* monoclinic C$_6$H$_2$N$_6$O$_2$ in P2$_1$/c: HSE computed least direct gap 4.02 eV, computed band gap with spin-orbit coupling 3.98 eV
* triclinic La$_7$Cu$_8$RhO$_{16}$ in P-1: r2SCANh computed least direct gap 1.97 eV, density 5.59 g/cm³, energy above competing phases 48 meV/atom